{"compound": "HfN4Nb2V", "space_group": "P-6m2, #187", "method": "PET-MAD-S 1.6 (machine-learned potential)", "min. optical phonon freq. at Γ (imag. as negative) [cm^-1]": 121.0}
{"compound": "HfNbC2", "space_group": "P4/mmm", "method": "r²SCAN", "min. optical phonon freq. at Γ (imag. as negative) [cm^-1]": 188.1}
{"compound": "AgRu3", "space_group": "I4/mmm, #139", "method": "PBEsol", "min. optical phonon freq. at Γ (imag. as negative) [cm^-1]": 132.9, "phonon contribution to the basal-plane electrical resistivity at 300 K [μΩ cm]": 19.95, "300 K lattice-scattering resistivity along c [μΩ cm]": 55.59, "λep": 0.839, "average distance an electron travels between collisions at 300 K [nm]": 2.737}
{"compound": "rock-salt CaSe", "space_group": "Fm-3m", "system": "-3% biaxial strain in the (001) plane", "method": "PBEsol", "min. optical phonon freq. at Γ (imag. as negative) [cm^-1]": 161.2, "Tr(κL)/3 at 300 K [W/mK]": 20.32, "κ_lat ⊥ c at 300 K [W/mK]": 23.26, "phonon thermal conductivity along the c-axis at 300 K [W/mK]": 14.43, "orientation-averaged phonon thermal conductivity at 300 K for isotopically pure material [W/mK]": 22.05}